Computed values

Crystal	Space group	Method	Remark	Result
ordered Sr<sub>1.5</sub>Ca<sub>0.5</sub>Ge	#72	r2SCAN meta-GGA	-	d<sub>NN</sub>(Ca–Ge) 3.04 angstrom; d<sub>NN</sub>(Sr–Ge) 3.10 angstrom
Cs<sub>4</sub>Fe<sub>2</sub>O<sub>5</sub>	#15	r2SCAN+U	-	pressure coefficient of the band gap dE_g/dP 34.4 meV/GPa; theoretical dE_g/d ln V -1.20 eV; theoretical slope of the minimum direct gap vs. ln(V/V<sub>0</sub>) -1.10 eV; d ln μ/d ln V of the magnetic moment μ 0.06; bulk modulus under hydrostatic loading 35.0 GPa
amorphous SnGe<sub>5</sub>SbTe<sub>3</sub>	-	r2SCAN+rVV10	a learned potential made the glass; this method failed its lab check; its conductivities tend to be low	Allen-Feldman thermal conductivity at 600 K 0.199 W/m-K
La<sub>3</sub>SnO	#12	r2SCAN+rVV10	-	shear modulus μ 24.0 GPa; Young modulus 61.7 GPa; Poisson's coefficient ν 0.28; theoretical density 6.62 g cm⁻³; bulk modulus under hydrostatic loading 42.2 GPa; A^U 3.6